Computed values

HfMo2O8, neutral vacancy on the oxygen sublattice (2-fold site) in a sheet, supercell size: 33 atoms by HSE06 -> conduction band minimum below the vacuum level 5.2 eV
In2Se2S [C2/m] by r²SCAN+rVV10 -> in-plane effective electron mass m*_e,∥ 0.16 m_0, conduction-band density-of-states effective mass 0.16 m_0, effective conduction band density of states (300 K) 1.6e+18 per cm³, energy separation between the two lowest conduction bands 0.23 eV, m_h* 0.83 m_0, in-plane hole effective mass 1.4 m_0
SrBiBS4 [C2/m] by r²SCAN+rVV10 -> average volume of strontium atoms by Bader partitioning 19.4 Å³, average volume of bismuth atoms by Bader partitioning 23.2 Å³, average volume of boron atoms by Bader partitioning 3.8 Å³, average volume of sulfur atoms by Bader partitioning 28.7 Å³
CsCN [R3m] by HSE06 -> theoretical VBM–CBM gap 6.2 eV